Simulation summary

crystal & symmetry & functional & result \\
\hline
LiYb2InGe2 & Pnma, No. 62 & r2SCAN meta-GGA & energy above the hull (EAH) 0.0 meV atom⁻¹; cohesive energy (E_coh) 3.33 eV/atom; D(EF) 0.16 per eV per atom; bare Sommerfeld coefficient 2.34 mJ/(mol K²); calculated density 7.87 g/cm^3; energy of formation including the spin-orbit interaction -0.693 eV/atom \\
BaInSn & P-6m2, No. 187 & r2SCAN meta-GGA & energy above the hull (EAH) 57 meV atom⁻¹; cohesive energy (E_coh) 3.21 eV/atom; D(EF) 0.49 per eV per atom; bare Sommerfeld coefficient 3.45 mJ/(mol K²); calculated density 5.79 g/cm^3; energy of formation including the spin-orbit interaction -0.649 eV/atom \\
Zn3Al & P4/mmm & r2SCAN meta-GGA & energy above the hull (EAH) 36 meV atom⁻¹; cohesive energy (E_coh) 1.97 eV/atom; D(EF) 0.31 per eV per atom; bare Sommerfeld coefficient 2.96 mJ/(mol K²); calculated density 6.24 g/cm^3 \\
Ag14AuGa & Amm2 & r2SCAN meta-GGA & energy above the hull (EAH) 16 meV atom⁻¹; cohesive energy (E_coh) 2.92 eV/atom; D(EF) 0.25 per eV per atom; bare Sommerfeld coefficient 9.4 mJ/(mol K²); calculated density 10.72 g/cm^3; energy of formation including the spin-orbit interaction -0.013 eV/atom \\
Zr2As2TeSe & Imm2, No. 44 & r2SCAN meta-GGA & energy above the hull (EAH) 38 meV atom⁻¹; cohesive energy (E_coh) 4.76 eV/atom; D(EF) 0.07 per eV per atom; bare Sommerfeld coefficient 0.96 mJ/(mol K²); calculated density 6.82 g/cm^3; energy of formation including the spin-orbit interaction -1.110 eV/atom \\
Gd3Mg3TlIn2 & P-62m, No. 189 & r2SCAN meta-GGA & energy above the hull (EAH) 1 meV atom⁻¹; cohesive energy (E_coh) 3.14 eV/atom; D(EF) 0.12 per eV per atom; bare Sommerfeld coefficient 2.61 mJ/(mol K²); calculated density 6.96 g/cm^3; energy of formation including the spin-orbit interaction -0.479 eV/atom \\
TbPd2Si & Pnma, No. 62 & r2SCAN meta-GGA & energy above the hull (EAH) 0.0 meV atom⁻¹; D(EF) 0.35 per eV per atom; bare Sommerfeld coefficient 3.32 mJ/(mol K²); calculated density 9.46 g/cm^3 \\
Fe3Ni2 & R-3m, No. 166 & r2SCAN meta-GGA & energy above the hull (EAH) 105 meV atom⁻¹; cohesive energy (E_coh) 4.64 eV/atom; D(EF) 1.00 per eV per atom; bare Sommerfeld coefficient 11.85 mJ/(mol K²); calculated density 8.29 g/cm^3 \\
Zr4CuZn & P4/mmm, No. 123 & r2SCAN meta-GGA & energy above the hull (EAH) 11 meV atom⁻¹; cohesive energy (E_coh) 4.85 eV/atom; D(EF) 0.79 per eV per atom; bare Sommerfeld coefficient 11.16 mJ/(mol K²); calculated density 6.89 g/cm^3 \\
Sc3PdCu2In3 & P-62m & r2SCAN meta-GGA & energy above the hull (EAH) 26 meV atom⁻¹; cohesive energy (E_coh) 4.01 eV/atom; D(EF) 0.49 per eV per atom; bare Sommerfeld coefficient 10.44 mJ/(mol K²); calculated density 6.98 g/cm^3 \\
KAg2RuBr8 & P-1, No. 2 & r²SCAN+rVV10 & energy above the hull (EAH) 41 meV atom⁻¹; cohesive energy (E_coh) 2.76 eV/atom; D(EF) 0.48 per eV per atom; bare Sommerfeld coefficient 13.6 mJ/(mol K²); calculated density 4.92 g/cm^3 \\
HfTiRu2 & P4/mmm, No. 123 & r2SCAN meta-GGA & energy above the hull (EAH) 30 meV atom⁻¹; cohesive energy (E_coh) 6.73 eV/atom; D(EF) 0.19 per eV per atom; bare Sommerfeld coefficient 1.80 mJ/(mol K²); calculated density 11.37 g/cm^3; energy of formation including the spin-orbit interaction -0.826 eV/atom \\
Ba3Pd7Au2 & R-3m, No. 166 & r2SCAN meta-GGA & energy above the hull (EAH) 0.0 meV atom⁻¹; cohesive energy (E_coh) 4.07 eV/atom; D(EF) 0.22 per eV per atom; bare Sommerfeld coefficient 6.2 mJ/(mol K²); calculated density 10.24 g/cm^3; energy of formation including the spin-orbit interaction -0.595 eV/atom \\
SnSbSe4 & P2/m, No. 10 & r²SCAN+rVV10 & energy above the hull (EAH) 38 meV atom⁻¹; cohesive energy (E_coh) 3.15 eV/atom; D(EF) 0.36 per eV per atom; bare Sommerfeld coefficient 5.10 mJ/(mol K²); calculated density 5.78 g/cm^3; energy of formation including the spin-orbit interaction -0.299 eV/atom \\
Mn2NiGaC & P4/mmm, No. 123 & r2SCAN meta-GGA & energy above the hull (EAH) 114 meV atom⁻¹; cohesive energy (E_coh) 4.44 eV/atom; D(EF) 0.42 per eV per atom; bare Sommerfeld coefficient 4.95 mJ/(mol K²); calculated density 7.14 g/cm^3 \\
BaRhPtGe2 & I-4m2, No. 119 & r2SCAN meta-GGA & energy above the hull (EAH) 47 meV atom⁻¹; cohesive energy (E_coh) 4.97 eV/atom; D(EF) 0.43 per eV per atom; bare Sommerfeld coefficient 5.05 mJ/(mol K²); calculated density 8.77 g/cm^3; energy of formation including the spin-orbit interaction -0.780 eV/atom \\
ScMnFeC2 & I-4m2 & r2SCAN meta-GGA & energy above the hull (EAH) 249 meV atom⁻¹; cohesive energy (E_coh) 5.49 eV/atom; D(EF) 0.33 per eV per atom; bare Sommerfeld coefficient 3.90 mJ/(mol K²); calculated density 5.86 g/cm^3 \\
MnPd8Zn2 & C2/m & r2SCAN meta-GGA & energy above the hull (EAH) 22 meV atom⁻¹; cohesive energy (E_coh) 3.92 eV/atom; D(EF) 0.47 per eV per atom; bare Sommerfeld coefficient 12.1 mJ/(mol K²); calculated density 10.7 g/cm^3 \\
MgAl & P4/mmm & r2SCAN meta-GGA & energy above the hull (EAH) 24 meV atom⁻¹; cohesive energy (E_coh) 2.64 eV/atom; D(EF) 0.37 per eV per atom; bare Sommerfeld coefficient 1.76 mJ/(mol K²); calculated density 2.26 g/cm^3 \\
Ca2Mg5Pt3 & Cmc21, No. 36 & r2SCAN meta-GGA & energy above the hull (EAH) 41 meV atom⁻¹; cohesive energy (E_coh) 3.71 eV/atom; D(EF) 0.42 per eV per atom; bare Sommerfeld coefficient 9.9 mJ/(mol K²); calculated density 6.23 g/cm^3; energy of formation including the spin-orbit interaction -0.703 eV/atom \\
Mg3Rh2ZnIn3 & P-62m, No. 189 & r2SCAN meta-GGA & energy above the hull (EAH) 110 meV atom⁻¹; cohesive energy (E_coh) 3.04 eV/atom; D(EF) 0.45 per eV per atom; bare Sommerfeld coefficient 9.45 mJ/(mol K²); calculated density 6.94 g/cm^3 \\
CaMgIrSn & Cmc21, No. 36 & r2SCAN meta-GGA & energy above the hull (EAH) 0.0 meV atom⁻¹; cohesive energy (E_coh) 4.13 eV/atom; D(EF) 0.39 per eV per atom; bare Sommerfeld coefficient 3.68 mJ/(mol K²); calculated density 7.13 g/cm^3; energy of formation including the spin-orbit interaction -0.572 eV/atom \\
Ca2Ni4IrGe3 & P-4m2, No. 115 & r2SCAN meta-GGA & energy above the hull (EAH) 86 meV atom⁻¹; cohesive energy (E_coh) 4.59 eV/atom; D(EF) 0.88 per eV per atom; bare Sommerfeld coefficient 20.7 mJ/(mol K²); calculated density 7.53 g/cm^3; energy of formation including the spin-orbit interaction -0.437 eV/atom \\
TiFe6Al6 & Immm & r2SCAN meta-GGA & energy above the hull (EAH) 0.0 meV atom⁻¹; cohesive energy (E_coh) 4.47 eV/atom; D(EF) 0.36 per eV per atom; bare Sommerfeld coefficient 11.0 mJ/(mol K²); calculated density 5.19 g/cm^3 \\
Sc3FeAu2 & P4/mmm, No. 123 & r2SCAN meta-GGA & energy above the hull (EAH) 93 meV atom⁻¹; cohesive energy (E_coh) 4.49 eV/atom; D(EF) 0.77 per eV per atom; bare Sommerfeld coefficient 10.98 mJ/(mol K²); calculated density 8.79 g/cm^3; energy of formation including the spin-orbit interaction -0.579 eV/atom \\
Y4FeGa6Ge6 & Im-3m, No. 229 & r2SCAN meta-GGA & energy above the hull (EAH) 79 meV atom⁻¹; cohesive energy (E_coh) 4.08 eV/atom; D(EF) 0.31 per eV per atom; bare Sommerfeld coefficient 12.6 mJ/(mol K²); calculated density 6.62 g/cm^3 \\
Sr5Ti4MoO15 & Cmmm, No. 65 & r²SCAN+U & energy above the hull (EAH) 5 meV atom⁻¹; D(EF) 0.03 per eV per atom; bare Sommerfeld coefficient 1.5 mJ/(mol K²); calculated density 5.28 g/cm^3 \\
V7Ge & Pm-3, No. 200 & r2SCAN meta-GGA & energy above the hull (EAH) 0.0 meV atom⁻¹; cohesive energy (E_coh) 4.78 eV/atom; D(EF) 0.88 per eV per atom; bare Sommerfeld coefficient 16.48 mJ/(mol K²); calculated density 6.69 g/cm^3 \\
Ca8Pt2In & C2/m, No. 12 & r2SCAN meta-GGA & energy above the hull (EAH) 57 meV atom⁻¹; cohesive energy (E_coh) 3.32 eV/atom; D(EF) 0.61 per eV per atom; bare Sommerfeld coefficient 15.8 mJ/(mol K²); calculated density 4.04 g/cm^3; energy of formation including the spin-orbit interaction -0.540 eV/atom \\
Sc2ZrOs3Si3 & Amm2, No. 38 & r2SCAN meta-GGA & energy above the hull (EAH) 6 meV atom⁻¹; cohesive energy (E_coh) 6.68 eV/atom; D(EF) 0.24 per eV per atom; bare Sommerfeld coefficient 5.22 mJ/(mol K²); calculated density 9.93 g/cm^3; energy of formation including the spin-orbit interaction -0.873 eV/atom \\
LaNi3 & R-3m, No. 166 & r2SCAN meta-GGA & energy above the hull (EAH) 7 meV atom⁻¹; cohesive energy (E_coh) 4.73 eV/atom; D(EF) 0.97 per eV per atom; bare Sommerfeld coefficient 9.12 mJ/(mol K²); calculated density 8.70 g/cm^3 \\
VMo5 & Cmmm, No. 65 & r2SCAN meta-GGA & energy above the hull (EAH) 6 meV atom⁻¹; cohesive energy (E_coh) 5.54 eV/atom; D(EF) 0.49 per eV per atom; bare Sommerfeld coefficient 7.02 mJ/(mol K²); calculated density 9.64 g/cm^3 \\